Sr2Ca3P4 [P21/c] by r2SCAN with spin–orbit coupling (remark: The undoped crystal's own electrons and holes change the coefficient by 10 μV/K or more up to 10¹⁹ per cm³ at 900 K, and the second set's often at heavier doping and lower temperature too. Those values hang on the gap, and on giving electrons and holes the same relaxation time. r2SCAN usually makes a gap too narrow. HSE06 gives these bands a gap of 1.53 eV) → thermopower S (undoped, T = 600 K) -160 uV/K, thermopower S (undoped, T = 900 K) -182 uV/K